Simulation summary

formula & symmetry & case & method & remark & formation enthalpy [eV] \\
\hline
MnSn$_4$Te$_5$ & I4 & neutral copper interstitial defect (Cu$_{\mathrm{i}}$), 30-atom supercell, elemental reference states & TM & not the ground state; doubtful: it includes the strain energy of another functional's geometry & 1.16 \\
Sc$_5$Bi$_3$ & Pnma & neutral scandium vacancy defect (v$_{\mathrm{Sc}}$), Wyckoff position 4c at (0.23, 0.25, 0.32), Sc-rich limit & DFT-r2SCAN & - & 1.03 \\
Hf4Al3 & Cmmm & neutral Hf vacancy (15-fold site), 28-atom cell, Al-rich & PET-OMAD-S (machine-learned potential) & - & 2.66 \\
RhPoBr & - & neutral rhodium vacancy defect (v$_{\mathrm{Rh}}$) in a sheet, 36-atom supercell, elemental reference states & DFT (LDA) & doubtful: it includes the strain energy of another functional's geometry & 1.30 \\